DFT results

formula	space group	system	method	result
Fm-3m PrH$_2$(111) on P6$_3$/mmc Ru(0001)	-	-	r2SCAN+rVV10	work of separation 2.78 J/m²; shortest distance across 1.75 Å; contact potential -2.39 eV
Li$_2$AgGe	R-3m, no. 166	(10-14) face, outermost layer 2 Li, subsurface AgGe	DFT (r2SCAN)	tensile surface stress averaged over directions 0.4 N/m
SrPdSb	P6$_3$/mmc, no. 194	-	r2SCAN+rVV10	energy of formation -1.00 eV/atom
Ag$_{12}$Zn$_3$Al	P4/mmm, no. 123	-	DFT (r2SCAN)	mean Bader charge (Ag) -0.17 e; mean Bader charge (Zn) 0.32 e; mean Bader charge (Al) 1.02 e